Computed values

AgCu2HS2O10 (No. 12) was studied in DFT (r2SCAN), where its electron density of states mass equals 13 m_e, its effective density of conduction states at 300 K equals 1.2e+21 per cm³, its distance to the next conduction band equals 0.39 eV, its hole mass equals 4.1 m_e, its hole density of states mass equals 4.4 m_e and its effective density of valence states at 300 K equals 2.4e+20 per cm³.

Within DFT (r2SCAN), SrGeO3 (strontium germanate) (No. 2) is found to have an electron density of states mass of 0.43 m_e, an effective density of conduction states at 300 K of 7.1e+18 per cm³, a distance to the next conduction band of 1.18 eV, a hole mass of 7.3 m_e, a hole density of states mass of 11 m_e and an effective density of valence states at 300 K of 9.6e+20 per cm³.